First-principles data

Compound & Symmetry & Case & Method & Calculated band-gap energy [eV] & experiment \\
\hline
rock-salt BaS & Fm-3m & +2.4% biaxial strain in the (001) plane & PBE+D3(BJ) & 2.33 & unstrained BaS (Fm-3m): band gap 4.0 eV \\